Simulation summary

RuV2N (space group P63/mmc)
functional: anisotropic Eliashberg theory in r2SCAN
superconducting temperature by anisotropic Eliashberg theory in r2SCAN: 2.0 K

AlNaSe2 (space group I4/mcm)
functional: HSE06
calculated least direct gap: 3.62 eV

non-crystalline As47Se32Ga8Te8Si5
functional: a learned potential
density: 4.448 g/cm³
number density: 34.486 atoms/nm³
mean coordination: 2.796

MoN(10-10) (P63mc)/ZnS(110) (F-43m) junction
functional: r2SCAN+rVV10
shortest distance across: 1.95 Å
interface dipole: 0.65 eV

Sn2InLiCl6 (space group R3)
functional: HSE06
calculated band gap: 3.1 eV

Hg2Pb4Se4TeS (space group Cm)
functional: PBEsol
lowest optical phonon at the zone centre (negative if imaginary): 12.42 cm⁻¹

Tl3BSe2S (space group P21/m)
functional: r2SCAN+rVV10
electrons per atom (filled shells, S 3p): 4.5
band centre from the valence band top (filled shells, S 3p): -2.80 eV

MgAgGa14 (space group P4/mmm)
functional: r2SCAN
electrons per atom (filled shells, Ag 4d): 9.7
band centre from the Fermi level (filled shells, Ag 4d): -5.41 eV
electrons per atom (filled shells, Ga 4s): 1.2
band centre from the Fermi level (filled shells, Ga 4s): -5.34 eV
electrons per atom (filled shells, Ga 4p): 1.9
band centre from the Fermi level (filled shells, Ga 4p): -4.37 eV

Nd2ZrSe5 (space group Pnma)
functional: r2SCAN
field gradient Vzz (Zr): -4.42 ×10²¹ V/m²
field gradient's asymmetry (Zr): 0.97
quadrupole coupling size (Zr): 18.8 MHz
highest NQR line (Zr): 5.01 MHz

Co3Fe2Ge (space group P-3m1)
functional: r2SCAN
formation energy: -0.2 eV per atom

Mg2CdSeS2 (space group Cmc21), S vacancy, in the growth that favours it most
functional: r2SCAN+rVV10 with HSE06 band edges
remark: further charges may be stable
formation energy with Fermi level in mid gap: 2.06 eV

Ag3LiO2 (space group Ibam)
functional: r2SCAN
bulk modulus: 80 GPa